{"compound": "AgBr2Cl6", "space_group": "C2/c", "method": "r²SCAN+rVV10", "energy above the hull (EAH) [meV/atom]": 43, "energy of cohesion [eV/atom]": 1.81, "mass per unit volume [g/cm^3]": 2.86}
{"compound": "CsPuBS4", "space_group": "P-1", "method": "r2SCAN", "energy above the hull (EAH) [meV/atom]": 31, "energy of cohesion [eV/atom]": 4.49, "mass per unit volume [g/cm^3]": 4.93, "formation energy with SOC [eV/atom]": -1.366}
{"compound": "rubidium barium uranium oxide Rb3Ba2UO6", "space_group": "C2/m", "method": "r²SCAN+U", "energy above the hull (EAH) [meV/atom]": 0.0, "mass per unit volume [g/cm^3]": 5.85}
{"compound": "rubidium potassium tantalum selenide RbK2TaSe4", "space_group": "I-42m", "method": "r²SCAN+rVV10", "energy above the hull (EAH) [meV/atom]": 25, "energy of cohesion [eV/atom]": 4.03, "mass per unit volume [g/cm^3]": 4.22, "formation energy with SOC [eV/atom]": -1.298}
{"compound": "cobalt manganese oxide CoMn4O8", "space_group": "R-3m", "method": "r²SCAN+U", "energy above the hull (EAH) [meV/atom]": 66, "mass per unit volume [g/cm^3]": 4.47}
{"compound": "Be2GeCl6", "space_group": "C2/c", "method": "r2SCAN", "energy above the hull (EAH) [meV/atom]": 58, "energy of cohesion [eV/atom]": 3.49, "mass per unit volume [g/cm^3]": 2.47}
{"compound": "cesium lead vanadium bromide CsPbVBr6", "space_group": "C2", "method": "r²SCAN+U+rVV10", "energy above the hull (EAH) [meV/atom]": 79, "mass per unit volume [g/cm^3]": 4.08, "formation energy with SOC [eV/atom]": -1.201}
{"compound": "LiBC2O4F2·2H2O", "space_group": "P2_1/c", "method": "r²SCAN+rVV10", "energy above the hull (EAH) [meV/atom]": 56, "energy of cohesion [eV/atom]": 4.90, "mass per unit volume [g/cm^3]": 1.98}
{"compound": "lithium platinum iodide LiPtI4", "space_group": "P2_1/c", "method": "r²SCAN+rVV10", "energy above the hull (EAH) [meV/atom]": 53, "energy of cohesion [eV/atom]": 2.79, "mass per unit volume [g/cm^3]": 6.29, "formation energy with SOC [eV/atom]": -0.512}
{"compound": "cesium plutonium fluoride CsPuF3", "space_group": "C2/m", "method": "r2SCAN", "energy above the hull (EAH) [meV/atom]": 99, "energy of cohesion [eV/atom]": 4.63, "mass per unit volume [g/cm^3]": 6.35, "formation energy with SOC [eV/atom]": -3.267}
{"compound": "bismuth copper sulfide Bi5CuS8", "space_group": "C2", "method": "r2SCAN", "energy above the hull (EAH) [meV/atom]": 11, "energy of cohesion [eV/atom]": 3.18, "mass per unit volume [g/cm^3]": 6.54, "formation energy with SOC [eV/atom]": -0.290}
{"compound": "NaCrSi2O6", "space_group": "C2/c", "method": "r²SCAN+U", "energy above the hull (EAH) [meV/atom]": 0.0, "mass per unit volume [g/cm^3]": 3.59, "experimental value": "density 3.592 g/cm³ (ureyite, C-centered clinopyroxene, from unit cell)"}
{"compound": "Na4ICl3", "space_group": "P2/c", "method": "r²SCAN+rVV10", "energy above the hull (EAH) [meV/atom]": 32, "energy of cohesion [eV/atom]": 3.19, "mass per unit volume [g/cm^3]": 2.76, "formation energy with SOC [eV/atom]": -1.943}
{"compound": "RbTaTeO6", "space_group": "Imma", "method": "r2SCAN", "energy above the hull (EAH) [meV/atom]": 0.0, "energy of cohesion [eV/atom]": 5.26, "mass per unit volume [g/cm^3]": 5.99, "formation energy with SOC [eV/atom]": -2.138}
{"compound": "Gd(HSO4)3", "space_group": "P63", "method": "r2SCAN", "energy above the hull (EAH) [meV/atom]": 0.0, "energy of cohesion [eV/atom]": 4.54, "mass per unit volume [g/cm^3]": 3.45}
{"compound": "BaCa3S4", "space_group": "P63/mmc", "method": "r²SCAN+rVV10", "energy above the hull (EAH) [meV/atom]": 40, "energy of cohesion [eV/atom]": 5.08, "mass per unit volume [g/cm^3]": 3.22}
{"compound": "cesium indium neptunium bromide CsIn2NpBr6", "space_group": "R3", "method": "r²SCAN+rVV10", "energy above the hull (EAH) [meV/atom]": 80, "energy of cohesion [eV/atom]": 3.42, "mass per unit volume [g/cm^3]": 4.63, "formation energy with SOC [eV/atom]": -1.399}
{"compound": "calcium cerium thorium phosphide Ca3Ce2ThP6", "space_group": "C2/m", "method": "r²SCAN+rVV10", "energy above the hull (EAH) [meV/atom]": 1, "energy of cohesion [eV/atom]": 5.13, "mass per unit volume [g/cm^3]": 4.57, "formation energy with SOC [eV/atom]": -1.554}
{"compound": "Rb3CePa2Te6", "space_group": "C2/m", "method": "r²SCAN+rVV10", "energy above the hull (EAH) [meV/atom]": 27, "energy of cohesion [eV/atom]": 4.26, "mass per unit volume [g/cm^3]": 5.85, "formation energy with SOC [eV/atom]": -1.282}
{"compound": "NaEr(PO4)F", "space_group": "C2/m", "method": "r2SCAN", "remark": "4f levels left out", "energy above the hull (EAH) [meV/atom]": 2, "mass per unit volume [g/cm^3]": 5.38}
{"compound": "In2NpCl3F3", "space_group": "Amm2", "method": "r2SCAN", "energy above the hull (EAH) [meV/atom]": 179, "energy of cohesion [eV/atom]": 4.08, "mass per unit volume [g/cm^3]": 5.23}
{"compound": "rubidium potassium copper chloride RbKCuCl4", "space_group": "P2_1/m", "method": "r²SCAN+U+rVV10", "energy above the hull (EAH) [meV/atom]": 41, "mass per unit volume [g/cm^3]": 2.83}
{"compound": "barium aluminum ruthenium oxide Ba2AlRuO6", "space_group": "R-3m", "method": "r2SCAN", "energy above the hull (EAH) [meV/atom]": 0.0, "energy of cohesion [eV/atom]": 5.66, "mass per unit volume [g/cm^3]": 6.35}
{"compound": "potassium cerium uranium sulfide K2Ce2US6", "space_group": "C2/m", "method": "r²SCAN+rVV10", "energy above the hull (EAH) [meV/atom]": 49, "energy of cohesion [eV/atom]": 5.20, "mass per unit volume [g/cm^3]": 3.99, "formation energy with SOC [eV/atom]": -2.020}